Computed values

Task: estimate the r2SCAN result for Y8RhPt5 (I-4).
Answer: energy above hull (E_hull) 37 meV per atom, cohesive energy 5.87 eV per atom, N(EF) 0.50 per eV per atom, unrenormalised electronic heat capacity coefficient 16.5 mJ/(mol K²), D_calc 9.05 g/cm^3 and ΔHf (incl. SOC) -1.076 eV per atom

Task: estimate the r2SCAN result for MgAgAu4Al2 (R-3m).
Answer: energy above hull (E_hull) 49 meV per atom, cohesive energy 3.53 eV per atom, N(EF) 0.25 per eV per atom, unrenormalised electronic heat capacity coefficient 4.72 mJ/(mol K²), D_calc 12.14 g/cm^3 and ΔHf (incl. SOC) -0.355 eV per atom

Q: What does r2SCAN give for SrRhSn (P4/nmm)?
A: The energy above hull (E_hull) is 18 meV per atom, the cohesive energy is 4.18 eV per atom, the N(EF) is 0.73 per eV per atom, the unrenormalised electronic heat capacity coefficient is 5.13 mJ/(mol K²), the D_calc is 6.62 g/cm^3 and the ΔHf (incl. SOC) is -0.677 eV per atom.

Q: What does r2SCAN give for Pd3Cu2Ag3 (Immm)?
A: The energy above hull (E_hull) is 36 meV per atom, the cohesive energy is 3.65 eV per atom, the N(EF) is 0.23 per eV per atom, the unrenormalised electronic heat capacity coefficient is 4.24 mJ/(mol K²) and the D_calc is 10.74 g/cm^3.

Q: What does r2SCAN give for NaCu4Sb2 (R-3m)?
A: The energy above hull (E_hull) is 10 meV per atom, the cohesive energy is 3.23 eV per atom, the N(EF) is 0.24 per eV per atom, the unrenormalised electronic heat capacity coefficient is 3.92 mJ/(mol K²), the D_calc is 6.55 g/cm^3 and the ΔHf (incl. SOC) is -0.123 eV per atom.

Task: estimate the r2SCAN result for NiRh2InC (P4/mmm).
Answer: energy above hull (E_hull) 87 meV per atom, cohesive energy 5.24 eV per atom, N(EF) 0.65 per eV per atom, unrenormalised electronic heat capacity coefficient 7.65 mJ/(mol K²) and D_calc 10.08 g/cm^3

Q: What does r2SCAN give for Ho2CuGe6 (Amm2)?
A: The energy above hull (E_hull) is 64 meV per atom, the N(EF) is 0.21 per eV per atom, the unrenormalised electronic heat capacity coefficient is 4.41 mJ/(mol K²) and the D_calc is 8.00 g/cm^3.

Task: estimate the r2SCAN result for CoInNbS3 (P21/m).
Answer: energy above hull (E_hull) 114 meV per atom, cohesive energy 4.53 eV per atom, N(EF) 0.11 per eV per atom, unrenormalised electronic heat capacity coefficient 1.62 mJ/(mol K²) and D_calc 4.92 g/cm^3

Task: estimate the r2SCAN result for Co3Rh5 (Cmmm).
Answer: energy above hull (E_hull) 57 meV per atom, cohesive energy 5.14 eV per atom, N(EF) 0.97 per eV per atom, unrenormalised electronic heat capacity coefficient 18.32 mJ/(mol K²) and D_calc 11.04 g/cm^3

Task: estimate the r2SCAN result for FeRu4Ga3 (I4/mmm).
Answer: energy above hull (E_hull) 0.0 meV per atom, cohesive energy 5.08 eV per atom, N(EF) 0.70 per eV per atom, unrenormalised electronic heat capacity coefficient 13.20 mJ/(mol K²) and D_calc 10.44 g/cm^3

Q: What does r2SCAN give for RbMo6Se7 (R-3)?
A: The energy above hull (E_hull) is 9 meV per atom, the cohesive energy is 4.47 eV per atom, the N(EF) is 0.35 per eV per atom, the unrenormalised electronic heat capacity coefficient is 11.3 mJ/(mol K²) and the D_calc is 5.99 g/cm^3.

Q: What does r²SCAN+rVV10 give for K5Eu3Cl12 (P-62m)?
A: The energy above hull (E_hull) is 0.0 meV per atom, the cohesive energy is 3.92 eV per atom, the N(EF) is 0.72 per eV per atom, the unrenormalised electronic heat capacity coefficient is 33.8 mJ/(mol K²) and the D_calc is 3.01 g/cm^3.

Task: estimate the r2SCAN result for CePt3Al5 (Pnma).
Answer: energy above hull (E_hull) 0.0 meV per atom, cohesive energy 5.43 eV per atom, N(EF) 0.45 per eV per atom, unrenormalised electronic heat capacity coefficient 9.45 mJ/(mol K²), D_calc 9.13 g/cm^3 and ΔHf (incl. SOC) -1.093 eV per atom

Task: estimate the r2SCAN result for Y4Pt3Cu (Pm).
Answer: energy above hull (E_hull) 0.0 meV per atom, cohesive energy 5.78 eV per atom, N(EF) 0.61 per eV per atom, unrenormalised electronic heat capacity coefficient 11.44 mJ/(mol K²), D_calc 9.48 g/cm^3 and ΔHf (incl. SOC) -1.079 eV per atom

Task: estimate the r2SCAN result for AgCrUS4 (Imma).
Answer: energy above hull (E_hull) 27 meV per atom, cohesive energy 4.56 eV per atom, N(EF) 0.06 per eV per atom, unrenormalised electronic heat capacity coefficient 0.91 mJ/(mol K²), D_calc 5.71 g/cm^3 and ΔHf (incl. SOC) -1.180 eV per atom

Task: estimate the r2SCAN result for Zr3TaRu4 (R-3m).
Answer: energy above hull (E_hull) 20 meV per atom, cohesive energy 6.90 eV per atom, N(EF) 0.47 per eV per atom, unrenormalised electronic heat capacity coefficient 8.88 mJ/(mol K²), D_calc 10.58 g/cm^3 and ΔHf (incl. SOC) -0.629 eV per atom

Q: What does r2SCAN give for Cr21Fe2C6 (Fm-3m)?
A: The energy above hull (E_hull) is 119 meV per atom, the cohesive energy is 4.31 eV per atom, the N(EF) is 0.61 per eV per atom, the unrenormalised electronic heat capacity coefficient is 41.8 mJ/(mol K²) and the D_calc is 7.20 g/cm^3.

Q: What does r²SCAN+U give for Ni2CrSnO6 (R3)?
A: The energy above hull (E_hull) is 71 meV per atom, the N(EF) is 0.35 per eV per atom, the unrenormalised electronic heat capacity coefficient is 8.2 mJ/(mol K²), the D_calc is 6.23 g/cm^3 and the ΔHf (incl. SOC) is -1.636 eV per atom.

Q: What does r2SCAN give for CrMnCoSi (F-43m)?
A: The energy above hull (E_hull) is 116 meV per atom, the cohesive energy is 4.26 eV per atom, the N(EF) is 0.29 per eV per atom, the unrenormalised electronic heat capacity coefficient is 2.76 mJ/(mol K²) and the D_calc is 7.21 g/cm^3.

Task: estimate the r2SCAN result for Sr11Ca (P4/mmm).
Answer: energy above hull (E_hull) 9 meV per atom, cohesive energy 1.81 eV per atom, N(EF) 0.66 per eV per atom, unrenormalised electronic heat capacity coefficient 18.7 mJ/(mol K²) and D_calc 2.49 g/cm^3

Task: estimate the r2SCAN result for Ca4Ni3Cu (Pmm2).
Answer: energy above hull (E_hull) 41 meV per atom, cohesive energy 3.34 eV per atom, N(EF) 0.55 per eV per atom, unrenormalised electronic heat capacity coefficient 10.48 mJ/(mol K²) and D_calc 3.74 g/cm^3

Task: estimate the r2SCAN result for FeRuPtAl (F-43m).
Answer: energy above hull (E_hull) 6 meV per atom, cohesive energy 5.65 eV per atom, N(EF) 0.35 per eV per atom, unrenormalised electronic heat capacity coefficient 3.32 mJ/(mol K²), D_calc 11.51 g/cm^3 and ΔHf (incl. SOC) -0.584 eV per atom

Task: estimate the r2SCAN result for CaPt3 (R-3m).
Answer: energy above hull (E_hull) 0.0 meV per atom, cohesive energy 5.61 eV per atom, N(EF) 0.52 per eV per atom, unrenormalised electronic heat capacity coefficient 4.92 mJ/(mol K²), D_calc 14.14 g/cm^3 and ΔHf (incl. SOC) -0.798 eV per atom

Q: What does r2SCAN give for YNiIn6 (P4/mmm)?
A: The energy above hull (E_hull) is 134 meV per atom, the cohesive energy is 3.10 eV per atom, the N(EF) is 0.35 per eV per atom, the unrenormalised electronic heat capacity coefficient is 6.64 mJ/(mol K²) and the D_calc is 7.35 g/cm^3.